Crystal  Symmetry  Case  Theory  Result
YCoC  P42/mmc  -  r²SCAN  density 5.79 g/cm^3; decomposition energy (negative if stable) -42 meV atom⁻¹; E_coh per atom 5.86 eV/atom; total density of states (TDOS) at EF 0.33 per eV per atom
MgV4Ru5  P4/mmm  99Ru Mössbauer spectrum  r²SCAN  mean isomer shift δ with respect to metallic ruthenium 0.02 mm/s
sillimanite (Al2SiO5)  Pnma  Sm on Al's site, site 4c at 0.15 0.25 0.36  r²SCAN with HSE06 band edges  number of unpaired electrons outside 4f shells in charge state +1 1; number of unpaired electrons outside 4f shells in charge state 0 0.00; number of unpaired electrons outside 4f shells in charge state -2 0.00
HfRh6In5  Cmmm  -  r²SCAN  average Bader charge of Hf 1.75 e; average Bader charge of Rh -0.81 e; average Bader charge of In 0.62 e